Computed values

* LaAu2B2C [I4/mmm]: r2SCAN+rVV10 unit cell volume 173.3 Å³, number of formula units Z 2
* Pd6InGa [P4/mmm]: DFT-r2SCAN cell volume 122.6 Å³, number of formula units Z 1, volume per atom 15.33 Å³
* tetragonal CaPd2P4 [I4/mmm, No. 139]: DFT-PBEsol unit-cell volume (14 atoms) 260.1 Å³, volume per atom 18.58 Å³
* cubic Ru6CoIr [Pm-3, No. 200]: DFT-r2SCAN volume of the unit cell (Z = 1) 110.0 Å³
* alpha-Sn [Fd-3m]: DFT (LDA) conventional cell volume 263.8 Å³, number of atoms in the cell 8
* rhombohedral PtTe [R3m, No. 160]: DFT-HSE06 unit cell volume (hexagonal axes, 18 atoms) 399.7 Å³
* Sc2NiSb [Amm2]: r2SCAN-L unit cell volume (Z = 2) 160.9 Å³
* tetragonal Ir2ZnGa [I4/mmm, No. 139]: DFT-r2SCAN unit-cell volume (Z = 2) 108.9 Å³